First-principles data

TaMoTe4 in Pmn21 by r2SCAN+rVV10 -> modulus of elasticity in shear 21.4 GPa, Young's modulus of elasticity 55.9 GPa, Poisson coefficient 0.31, mass per unit volume 8.36 g/cm³, bulk modulus 42.8 GPa, A^U 8.2
monoclinic Hf$_{2}$Fe$_{7}$ in C2/m by r2SCAN -> modulus of elasticity in shear 72 GPa
monoclinic TeSe$_{2}$ in C2 by r2SCAN+rVV10 -> modulus of elasticity in shear 13 GPa, Young's modulus of elasticity 34 GPa
monoclinic Ag$_{2}$MgCoF$_{6}$ in P2$_{1}$/c by r2SCAN+U -> modulus of elasticity in shear 28.5 GPa, Young's modulus of elasticity 77.9 GPa, Poisson coefficient 0.37, mass per unit volume 5.60 g/cm³, bulk modulus 96.0 GPa, A^U 0.11
orthorhombic Ca$_{5}$Al$_{2}$ in Ibam by r2SCAN -> modulus of elasticity in shear 19.2 GPa, Young's modulus of elasticity 47.2 GPa, Poisson coefficient 0.23, mass per unit volume 1.89 g/cm³, bulk modulus 28.7 GPa, A^U 0.14
trigonal Ta$_{2}$W$_{3}$Mo$_{4}$ in P$\bar{3}$m1 by r2SCAN -> modulus of elasticity in shear 126 GPa, Young's modulus of elasticity 328 GPa, Poisson coefficient 0.30, mass per unit volume 14.8 g/cm³, bulk modulus 276 GPa, A^U 0.23
Sc4C3 in I-43d by r2SCAN+rVV10 -> modulus of elasticity in shear 74 GPa, Young's modulus of elasticity 185 GPa
tetragonal Mg$_{7}$NiO$_{8}$ in P4/mmm by r2SCAN -> modulus of elasticity in shear 131 GPa, Young's modulus of elasticity 313 GPa
SrCu2(BO3)2 in I-42m by r2SCAN -> modulus of elasticity in shear 31.6 GPa, Young's modulus of elasticity 83.7 GPa, Poisson coefficient 0.32, mass per unit volume 4.08 g/cm³, bulk modulus 60.9 GPa, A^U 11 [measured: density 4.1 g/cm³ (tetragonal)]
orthorhombic Y$_{3}$CTe in Cmcm by r2SCAN -> modulus of elasticity in shear 50.5 GPa, Young's modulus of elasticity 123 GPa, Poisson coefficient 0.22, mass per unit volume 5.74 g/cm³, bulk modulus 71.4 GPa, A^U 0.66
tetragonal LaPt$_{2}$Zn$_{4}$ in P4$_{2}$/mnm by r2SCAN -> modulus of elasticity in shear 27.2 GPa, Young's modulus of elasticity 75.6 GPa, Poisson coefficient 0.39, mass per unit volume 10.7 g/cm³, bulk modulus 112 GPa, A^U 0.32
LaMoN3 in C2/c by r2SCAN -> modulus of elasticity in shear 39 GPa, Young's modulus of elasticity 102 GPa
triclinic Zr$_{13}$Fe$_{2}$ in P$\bar{1}$ by r2SCAN -> modulus of elasticity in shear 35.5 GPa, Young's modulus of elasticity 94.4 GPa, Poisson coefficient 0.33, mass per unit volume 6.67 g/cm³, bulk modulus 92.0 GPa, A^U 0.16
B2 TiTc by r2SCAN -> modulus of elasticity in shear 72.8 GPa, Young's modulus of elasticity 196 GPa, Poisson coefficient 0.35, mass per unit volume 8.20 g/cm³, bulk modulus 217 GPa, A^U 0.66
CaPdPtGa2 in I-4m2 by r2SCAN -> modulus of elasticity in shear 26.8 GPa, Young's modulus of elasticity 73.3 GPa, Poisson coefficient 0.37, mass per unit volume 8.59 g/cm³, bulk modulus 89.6 GPa, A^U 0.96
orthorhombic ZnMnO$_{2}$ in Pca2$_{1}$ by r2SCAN+U -> modulus of elasticity in shear 32.1 GPa, Young's modulus of elasticity 89.3 GPa
tetragonal In$_{2}$AlSb$_{3}$ in I$\bar{4}$m2 by r2SCAN -> modulus of elasticity in shear 25 GPa, Young's modulus of elasticity 65 GPa
hexagonal CuF$_{3}$ in P6$_{3}$22 by r2SCAN -> modulus of elasticity in shear 56.0 GPa, Young's modulus of elasticity 141 GPa, Poisson coefficient 0.25, mass per unit volume 4.79 g/cm³, bulk modulus 94.2 GPa, A^U 0.38
Ag2SbAsSe4 in Imma by r2SCAN -> modulus of elasticity in shear 23.7 GPa, Young's modulus of elasticity 63.6 GPa, Poisson coefficient 0.34, mass per unit volume 6.67 g/cm³, bulk modulus 67.0 GPa, A^U 0.28
hexagonal Fe$_{7}$P$_{4}$ in P$\bar{6}$m2 by r2SCAN -> modulus of elasticity in shear 88.6 GPa, Young's modulus of elasticity 224 GPa, Poisson coefficient 0.26, mass per unit volume 6.72 g/cm³, bulk modulus 158 GPa, A^U 0.02
W2NiB2 in Immm by r2SCAN -> modulus of elasticity in shear 210 GPa, Young's modulus of elasticity 524 GPa, Poisson coefficient 0.25, mass per unit volume 14.5 g/cm³, bulk modulus 347 GPa, A^U 0.18
orthorhombic Y$_{2}$Co$_{3}$ in Cmce by r2SCAN -> modulus of elasticity in shear 34.9 GPa, Young's modulus of elasticity 92.8 GPa, Poisson coefficient 0.33, mass per unit volume 6.52 g/cm³, bulk modulus 89.8 GPa, A^U 0.84
monoclinic Tl$_{3}$BrF$_{2}$ in P2$_{1}$/m by r2SCAN+rVV10 -> modulus of elasticity in shear 5.5 GPa, Young's modulus of elasticity 15.0 GPa, Poisson coefficient 0.37, mass per unit volume 7.87 g/cm³, bulk modulus 18.8 GPa, A^U 1.1
tetragonal Mg$_{3}$PdPt$_{2}$ in P4/mmm by r2SCAN -> modulus of elasticity in shear 60.5 GPa, Young's modulus of elasticity 156 GPa, Poisson coefficient 0.29, mass per unit volume 10.2 g/cm³, bulk modulus 125 GPa, A^U 0.84
cubic PdSnTe in P2$_{1}$3 by r2SCAN -> modulus of elasticity in shear 34.2 GPa, Young's modulus of elasticity 90.5 GPa, Poisson coefficient 0.32, mass per unit volume 8.26 g/cm³, bulk modulus 86.0 GPa, A^U 0.39
monoclinic La$_{2}$GaSn$_{2}$ in C2/m by r2SCAN -> modulus of elasticity in shear 33.0 GPa, Young's modulus of elasticity 82.8 GPa, Poisson coefficient 0.26, mass per unit volume 6.61 g/cm³, bulk modulus 55.0 GPa, A^U 1.5
hexagonal La$_{4}$VOSe$_{6}$ in P6$_{3}$mc by r2SCAN -> modulus of elasticity in shear 32.8 GPa, Young's modulus of elasticity 85.1 GPa, Poisson coefficient 0.30, mass per unit volume 6.20 g/cm³, bulk modulus 70.2 GPa, A^U 0.08
tetragonal Y$_{2}$Pt$_{4}$SnGe$_{3}$ in P$\bar{4}$m2 by r2SCAN -> modulus of elasticity in shear 16.8 GPa, Young's modulus of elasticity 48.2 GPa, Poisson coefficient 0.43, mass per unit volume 11.3 g/cm³, bulk modulus 106 GPa, A^U 9.2
orthorhombic HfZr$_{2}$Rh$_{2}$PdAl$_{3}$ in Amm2 by r2SCAN -> modulus of elasticity in shear 57.3 GPa, Young's modulus of elasticity 153 GPa, Poisson coefficient 0.34, mass per unit volume 8.09 g/cm³, bulk modulus 157 GPa, A^U 1.8
MgZrNiCu in F-43m by r2SCAN -> modulus of elasticity in shear 46.9 GPa, Young's modulus of elasticity 124 GPa, Poisson coefficient 0.33, mass per unit volume 6.37 g/cm³, bulk modulus 119 GPa, A^U 0.15
trigonal CsMo(SO$_{4}$)$_{2}$ in P$\bar{3}$ by r2SCAN+U -> modulus of elasticity in shear 18.8 GPa, Young's modulus of elasticity 45.9 GPa, Poisson coefficient 0.22, mass per unit volume 3.66 g/cm³, bulk modulus 26.5 GPa, A^U 0.54
cubic Y2O3 in Ia-3 by r2SCAN -> modulus of elasticity in shear 66.1 GPa, Young's modulus of elasticity 173 GPa, Poisson coefficient 0.31, mass per unit volume 5.02 g/cm³, bulk modulus 149 GPa, A^U 0.11 [measured: shear modulus 67 GPa, Young's modulus 170 GPa (ceramic), Poisson's ratio 0.3, density 5.03 g/cm³ (bcc), bulk modulus 145 GPa]